First-principles data

| Crystal | Space group | Case | Functional | ρλ along the c-axis [10⁻¹⁶ Ω m²] |
|---|---|---|---|---|
| BaPdAlSi2 | I-4m2 | in the CaPdAlSi2 lattice | r2SCAN | 27.37 |
| SrLa$_{2}$AlO | P4/mmm, #123 | - | r2SCAN | 35.95 |
| BaAg2GaGe | I-4m2 | - | r2SCAN | 32.79 |
| YLiAu$_{4}$ | R3m, #160 | on the lattice of YPdAu4 | PBEsol | 49.87 |
| Hf$_{3}$CN$_{2}$ | I4/mmm, #139 | - | r2SCAN | 19.18 |